Calculations on Tl2Ni(SeO4)2·6H2O in No. 14 with r²SCAN+U yield a formation energy of -1.07 eV per atom. With PBEsol, we obtain for Bi2CuO2Y2Zn in No. 115 a formation energy of -1.63 eV per atom. With PBEsol, we obtain for Ir2NiCuAl6 in Amm2 a formation energy of -0.56 eV per atom. Calculations on Al2CuYZn in No. 107 with PBEsol yield a formation energy of -0.45 eV per atom. With r2SCAN, we obtain for BaSn3Zn3 in No. 166 a formation energy of -0.22 eV per atom. With r²SCAN+rVV10, we obtain for CsCaTmBr6 in P312 a formation energy of -2.18 eV per atom. With r2SCAN, we obtain for HPd3Tl in No. 221 a formation energy of -0.28 eV per atom. With r2SCAN, we obtain for Ge2HfRh3 in No. 194 a formation energy of -0.79 eV per atom. With r2SCAN, we obtain for LiO16Rb3Ti7 in No. 1 a formation energy of -3.10 eV per atom. With r2SCAN, we obtain for C4Mg3O12Sr in No. 155 a formation energy of -2.26 eV per atom. With r²SCAN+rVV10, we obtain for PdTa2O7 in Cmmm a formation energy of -2.10 eV per atom. Calculations on AlRu3Ti4 in No. 47 with MS0 (remark: doubtful: it includes the strain energy of another functional's geometry) yield a formation energy of -0.72 eV per atom. With r2SCAN, we obtain for Nd(HF)(BF4)2F in P21/m a formation energy of -3.27 eV per atom. With PBEsol, we obtain for GeHfLiRh in No. 216 a formation energy of -0.76 eV per atom. With r²SCAN+rVV10, we obtain for SrPb2I6 in C2/m a formation energy of -1.13 eV per atom. With r²SCAN+rVV10, we obtain for BaH4Se3 in No. 26 a formation energy of -0.63 eV per atom.